With DD-RSH-CAM, we obtain for antimony on the tellurium site (SbTe) in Ba3Te2O9 (P63/mmc) (remark: further charges may be stable) a (0/−) thermodynamic transition level above the valence band edge of 2.42 eV and a (0/−) thermodynamic transition level below the conduction band edge of 3.89 eV.
Calculations on AlGaSbAs (Cmmm) with HSE06 hybrid DFT yield a volume of 27.3 Å^3/atom.